Computed values

compound  symmetry  theory  result
NaGd2OsO6  P21/c  DFT-r2SCAN  cell volume V (Z = 2) 250.4 Å³
BaScCuTe2Se  Cmc21  PET-OMat-S (machine-learned potential)  unit-cell volume 683.4 Å³; number of atoms in the cell 24
TiWGe  P4/nmm  DFT-HSE06  unit-cell volume 91.42 Å³; number of atoms in the cell 6
orthorhombic dinickel silicide  -  DFT-PBEsol  unit cell volume (Z = 4) 127.4 Å³
YbOCl  C2/m  rev-vdW-DF2  unit cell volume 218.0 Å³; number of atoms in the cell 12; volume per atom 18.17 Å³
Mg4Zn4S5Se3  R3m  DFT-r2SCAN  volume of the unit cell (hexagonal axes) 1071 Å³; number of atoms in the cell 48
WRu5Al4  P4/mmm  SevenNet-l3i5 (machine-learned potential)  cell volume V (Z = 1) 140.1 Å³
CuGa2AsSe2  I-4m2  PET-MAD-S 1.6 (machine-learned potential)  unit cell volume 267.0 Å³; number of formula units Z 2
InAl2As3  Imm2  SevenNet-0 (machine-learned potential)  conventional cell volume (12 atoms) 304.7 Å³
Fe3Co4  R-3m  DFT-r2SCAN  unit cell volume (hexagonal axes, 21 atoms) 236.7 Å³
C8H12N6O6  P21/c  r2SCAN+rVV10  unit-cell volume 561.9 Å³; number of atoms in the cell 64
SrPt2Si  R-3m  DFT-r2SCAN  unit cell volume (hexagonal axes) 254.8 Å³; number of formula units Z 3
In2Ga4P3As3  Cm  DFT-PBEsol  unit-cell volume (Z = 2) 552.9 Å³
plutonium(III) chloride  P63/m  SevenNet-0 (machine-learned potential)  volume of the unit cell 204.2 Å³; number of formula units Z 2; volume per atom 25.53 Å³
Pb2Si3  C2/m  PET-OMat-S (machine-learned potential)  unit-cell volume (Z = 4) 554.2 Å³; volume per atom 27.71 Å³
Na3Pb2  C2/m  DFT (LDA)  cell volume V (Z = 2) 285.7 Å³; volume per atom 28.57 Å³